Simulation summary

| Formula | Symmetry | Method | Result |
|---|---|---|---|
| orthorhombic Ba3SeS2 | Immm | r2SCAN+rVV10 and r2SCAN | hole Fröhlich coupling constant 2.90; h⁺ polaron binding energy 85 meV; average LO phonon energy 28 meV |
| orthorhombic Ba5P4 | Pnma | r2SCAN+rVV10 and r2SCAN | hole Fröhlich coupling constant 1.78; h⁺ polaron binding energy 45 meV; average LO phonon energy 24 meV |
| tetragonal La2AgCuO2Te2 | P-4m2 | r2SCAN | hole Fröhlich coupling constant 1.52; h⁺ polaron binding energy 49 meV; h⁺ polaron eff. mass 0.77 mₑ; average LO phonon energy 32 meV |
| GaSiTe3 | P-31m | r2SCAN+rVV10 and r2SCAN | hole Fröhlich coupling constant 0.530; h⁺ polaron binding energy 9.3 meV; h⁺ polaron eff. mass 0.46 mₑ; average LO phonon energy 18 meV |
| orthorhombic CsPrZnTe3 | Cmcm | r2SCAN+rVV10 and r2SCAN | hole Fröhlich coupling constant 1.78; h⁺ polaron binding energy 30 meV; h⁺ polaron eff. mass 0.68 mₑ; average LO phonon energy 17 meV |